Calculated properties

Calculations on Ge4Te3S (space group R3m) with r2SCAN yield an elastic shear modulus of 20 GPa and a Young's modulus (Y) of 49 GPa.
Calculations on La3NiAu (space group C2/m) with r2SCAN yield an interstitial electron count per f.u. of 0.03.
Calculations on Sr5Ge3 (space group I4/mcm) with HSE06 with spin–orbit coupling yield a ni at room temperature of 7.3e+19 cm⁻³, a ni at 600 K of 1.2e+20 cm⁻³ and a ni at 900 K of 2.2e+20 cm⁻³.
Calculations on magnetite (triiron tetraoxide) (space group Fd-3m) ([001] axis strained uniaxially by +1.5%) with PBEsol (remark: doubtful) yield a frequency of the lowest Γ-point optical mode (negative values denote imaginary frequencies) of 169.9 cm⁻¹.
Calculations on ZrNbV3Mo (space group R3m) with r2SCAN (remark: the magnetic order is undecided) yield a net magnetization of 0.03 μB/atom.
With r2SCAN, we obtain for SrPt3Ga2 (space group P6/mmm) a V/N of 18.4 Å3/atom.
Calculations on fresnoite-type Rb2V3O8 with r²SCAN+U (remark: the magnetic order is undecided) yield a maximum atomic magnetic moment μ_max of 0.63 μ_B, a Js of 0.05 T and a FM stabilisation energy against the most favourable competing order of 0.0 meV per magnetic atom.
Calculations on ScNi2Si2 (space group P4/nmm) with r2SCAN yield an average Bader charge of Sc of 1.64 e, an average Bader charge of Ni of -0.95 e and an average Bader charge of Si of 0.13 e.
With r2SCAN, we obtain for Ge/Pt site exchange in CePtGe (space group Pmmn) (charge: 0) a ΔE for site exchange of a nearby atom pair of 1.27 eV.
With r²SCAN+U shifted to the HSE06 gap, we obtain for CuMgNiF6 (space group P42nm) a static refractive index n(0) of 1.47, an optical dielectric constant of 2.16, a n(589 nm) of 1.48, a double refraction at long wavelengths of 0.007, a birefringence at a wavelength of 589 nm of 0.006 and an Abbe number of 80.
With r²SCAN+D4, we obtain for La4SbO4I (space group Cmmm) a theoretical min. direct gap of 2.01 eV.
Calculations on CaCd2SSe2 (space group Imm2) with HSE06 yield a θD from the mean sound velocity of 176.0 K.
Calculations on CaNiNpO6 (space group C2/c) with r²SCAN+U shifted to the HSE06 gap yield a static refractive index n(0) of 2.28, an optical dielectric constant of 5.19, a n(589 nm) of 2.46, a double refraction at long wavelengths of 0.326, a birefringence at a wavelength of 589 nm of 0.409 and a photon energy at which the direct absorption coefficient reaches 1 μm⁻¹ of 2.48 eV.
With r2SCAN, we obtain for La6CoZnIn2 (space group R-3) an average Bader charge of La of 0.83 e, an average Bader charge of Co of -1.13 e, an average Bader charge of Zn of -1.26 e and an average Bader charge of In of -1.30 e.
With r²SCAN+rVV10, we obtain for a MgSe (100) (Fm-3m)/InGaP2 (100) (P-4m2) [zincblende (110)] stack a work of separation W_sep of 0.736 J/m², a shortest nearest-neighbor distance across the interface of 2.63 angstrom and an interface dipole Δ of -0.827 eV.
Calculations on SrAu6Ga (space group R-3m) with r2SCAN yield an E_form of -0.36 eV/atom.
Calculations on Hf4MoAu3 (space group P4/mmm) with r2SCAN yield a Vzz at the Mo nucleus of 13.3 ×10²¹ V/m², a η of the EFG at Mo of 0.00, a magnitude of the Mo quadrupole coupling constant of 7.09 MHz and a highest Mo NQR frequency of 2.13 MHz.
With r2SCAN, we obtain for MgFe5Rh6 (space group Immm) an orbital-resolved DOS at EF for Fe 3d (eV⁻¹ per Fe atom) of 0.91 and an orbital-resolved DOS at EF for Rh 4d (eV⁻¹ per Rh atom) of 0.18.
Calculations on Co3Rh (space group P63/mmc) with r2SCAN yield a hyperbolic bandwidth of 0.00 eV and an average imaginary part of the interband relative permittivity (800–2500 nm) of 37.
With r2SCAN, we obtain for lithium hexafluoroplatinate(IV) (space group P42/mnm) an E_form of -2.35 eV/atom.
With HSE06, on the structure from r²SCAN, of the electrons alone, at long wavelengths, we obtain for Na4Eu(CN2)3 (space group Im-3m) a refractive index from the HSE06 hybrid functional of 1.838 and a Δn (HSE06) of 0.000.
With r2SCAN, we obtain for YMnC2 (space group P63/mmc) an average imaginary part of the interband relative permittivity (800–2500 nm) of 14.
Calculations on the (10-10) face of Sr6RhSb2 (space group P-62m) (film thickness 7.5 Å) with PET-OMAD-S (machine-learned potential) yield a surface energy γ of 0.43 J/m².
Calculations on GeVF5 (space group C2/c) with a test of r²SCAN+U's magnetic order (no splitting calculated) (remark: not an altermagnet) yield a mean AM spin splitting at the HSE06 level of 0.000 eV.